* In6PtGe2O9 in Fm-3m, No. 225, europium dopant on an indium site (Eu_{In}), optimal growth conditions for forming the defect: r2SCAN with HSE06 band edges formation energy at the VBM for charge state 0 1.90 eV, formation energy at the VBM for charge state -1 3.63 eV
* Ni3Ta2S8 in Pbam, No. 55, antisite nickel on the tantalum sublattice (Ni_{Ta}), optimal growth conditions for forming the defect: r2SCAN with HSE06 band edges formation energy at the VBM for charge state +1 1.36 eV, formation energy at the VBM for charge state 0 1.65 eV, formation energy at the VBM for charge state -1 2.58 eV, formation energy at the VBM for charge state -2 4.11 eV
* laurionite-type PbOHI, missing iodine atom (v_{I}), assuming phase equilibrium with the bulk decomposition products: r2SCAN with HSE06 band edges formation energy at the VBM for charge state +1 -1.32 eV, formation energy at the VBM for charge state 0 1.50 eV, formation energy at the VBM for charge state -1 4.66 eV
* InLaS3 in Pnma, No. 62, antisite indium on the sulfur sublattice (In_{S}), Wyckoff 4c, x = 0.35, y = 0.25, z = 0.51, in the chemical potential limit that most favors the defect: r2SCAN with HSE06 band edges (remark: further charges may be stable) formation energy at the VBM for charge state +3 -1.04 eV, formation energy at the VBM for charge state +2 0.06 eV, formation energy at the VBM for charge state +1 1.51 eV, formation energy at the VBM for charge state 0 2.96 eV, formation energy at the VBM for charge state -1 4.50 eV, formation energy at the VBM for charge state -3 8.99 eV
* BaSb2B2O7 in R32, Co on Sb's site, in the growth that favours it most: r2SCAN with HSE06 band edges formation energy at the VBM for charge state +2 2.46 eV, formation energy at the VBM for charge state +1 2.05 eV, formation energy at the VBM for charge state 0 2.21 eV, formation energy at the VBM for charge state -1 4.38 eV, formation energy at the VBM for charge state -2 8.04 eV
* SbSe2 in C2/m, No. 12, arsenic dopant on a selenium site (As_{Se}), 4i, frac. coords. 0.39 0 0.93, growth conditions minimizing the defect's E_form: r2SCAN+rVV10 with HSE06 band edges formation energy at the VBM for charge state -1 1.45 eV
* CuAu-I-type Ga2SbAs, promethium dopant on a gallium site (Pm_{Ga}), optimal growth conditions for forming the defect: r2SCAN+rVV10 with HSE06 band edges formation energy at the VBM for charge state +2 3.34 eV, formation energy at the VBM for charge state +1 2.71 eV, formation energy at the VBM for charge state 0 2.37 eV, formation energy at the VBM for charge state -1 3.67 eV
* α-V2Mg2O7, promethium dopant on a magnesium site (Pm_{Mg}), 4e site at (0.31, 0.11, 0.18), most favorable growth conditions for the defect: r2SCAN with HSE06 band edges (remark: further charges may be stable) formation energy at the VBM for charge state +1 -1.27 eV, formation energy at the VBM for charge state 0 2.43 eV
* 2H-MoSe2, antisite selenium on the molybdenum sublattice (Se_{Mo}), optimal growth conditions for forming the defect: r2SCAN+rVV10 with HSE06 band edges (remark: further charges may be stable) formation energy at the VBM for charge state +2 3.37 eV, formation energy at the VBM for charge state 0 2.98 eV, formation energy at the VBM for charge state -1 3.73 eV, formation energy at the VBM for charge state -2 5.08 eV
* Zn3Te2Se in Cc, No. 9, antisite selenium on the zinc sublattice (Se_{Zn}), 4a site, fractional coordinates 0.03, 0.42, 0.02, growth limit where the defect forms most readily: r2SCAN+rVV10 with HSE06 band edges (remark: further charges may be stable) formation energy at the VBM for charge state +2 1.98 eV, formation energy at the VBM for charge state +1 2.00 eV, formation energy at the VBM for charge state 0 2.40 eV, formation energy at the VBM for charge state -1 3.75 eV, formation energy at the VBM for charge state -2 5.06 eV
* Ga2BaSi2O8 in C2/c, No. 15, missing oxygen atom (v_{O}), 8f position, fractional coordinates 0.25, 0.12, 0.0, synthesis conditions most favouring the defect: r2SCAN with HSE06 band edges (remark: further charges may be stable) formation energy at the VBM for charge state +1 -0.38 eV, formation energy at the VBM for charge state 0 1.45 eV
* Sr3P4 in Fdd2, P vacancy, site 16b at 0.09 0.17 0.99, in the growth that favours it most: r2SCAN+rVV10 with HSE06 band edges (remark: further charges may be stable) formation energy at the VBM for charge state +2 0.44 eV, formation energy at the VBM for charge state +1 0.16 eV